DFT results

| Crystal | Symmetry | Method | Remark | Result |
|---|---|---|---|---|
| ruthenium(IV) sulfide | P4₂/mnm | OFR2 | - | volume of the conventional unit cell 102.9 Å³; number of formula units Z 2; volume per atom 17.16 Å³ |
| RbTlBr₃ | P2₁/m | r²SCAN+rVV10 | - | volume of the conventional unit cell 655.2 Å³; number of formula units Z 4 |
| Zr₂BiSb₃ | Fmm2 | DFT (PBEsol) | - | unit cell volume (Z = 4) 578.3 Å³ |
| Cd₄HgO₅ | I4/m | SevenNet-0 (machine-learned potential) | - | volume of the unit cell 279.0 Å³; number of formula units Z 2 |
| antifluorite dilithium selenide | - | DFT (PBEsol) | - | unit cell volume 211.0 Å³; number of formula units Z 4 |
| Ba4AlGaTe8 | Pm | HSE06 hybrid DFT | - | cell volume V 520.6 Å³; number of formula units Z 1 |
| LaBi₂Te₄I | P6₃mc | optB86b-vdW | - | volume of the unit cell (16 atoms) 598.1 Å³; volume per atom 37.38 Å³ |
| EuB₂ | I4/mmm | HSE06 hybrid DFT | not the ground state | conventional cell volume 103.0 Å³; number of formula units Z 2 |